First-principles data

Calculations on Rb2ZnTe2 (P4_2/mcm) with r²SCAN+rVV10 yield a total magnetic moment of 0.00 μB per formula unit. With r²SCANh, we obtain for Cs2K2Nb4S11 (C2) a M_tot of 0.00 μB per formula unit. With DFT-r2SCAN, we obtain for MnCrVSe3 (Cc) a total magnetic moment per formula unit of 0.00 μB. With DFT-r2SCAN, we obtain for TiVCo (P4/nmm) a magnetic moment of 0.00 μB/formula unit. With DFT-PBE, we obtain for Sc2FeIr5B2 (P4/mbm) a total magnetic moment of 4.28 μB/formula unit. With DFT-r2SCAN, we obtain for TaW3TcO15 (P2_1) a net moment of 0.00 μB/formula unit. Calculations on orthorhombic SrCeO3 with DFT-r2SCAN yield a total spin moment per formula unit of 0.00 μB. Calculations on MgSnO3 (R3c) with DFT-r2SCAN yield a M_tot of 0.00 μB per formula unit. Calculations on AlPS4 (P-42c) with rev-vdW-DF2 yield a magnetic moment of 0.00 μB/formula unit. With HISS, we obtain for BaLaFeO4 (I4mm) (remark: other calculations of this phase find no net moment) a magnetic moment of 5.00 μB/formula unit. With r²SCAN+rVV10, we obtain for KSr2Mg2P3 (R-3m) a magnetic moment per formula unit of 0.00 μB. Calculations on Mg2RuIn2 (Pn-3m) with DFT-r2SCAN yield a magnetic moment per formula unit of 0.00 μB.